Simulation summary

formula, space group, case, method, surface LUMO depth below the bulk conduction band minimum [eV], half the trace of the surface stress tensor (tensile positive) [N/m]
(11-1) nickel hexafluoroantimonate surface, P-1, "terminated by 2 F, with 4 F beneath", r2SCAN+U+rVV10, 0.16, 0.3
Bi3PS3, P21/m, "(100) surface, ending in S over Bi", r2SCAN+rVV10, 0.17, 0.6